Computed values

r2SCAN run on Sr2MgPd4Si3 (P-4m2) finished: volume-normalised absorption cross-section of a small spherical particle in water over 400–700 nm = 34 μm²/μm³, volume-normalised absorption cross-section of a small spherical particle in water over 700–1350 nm = 6.1 μm²/μm³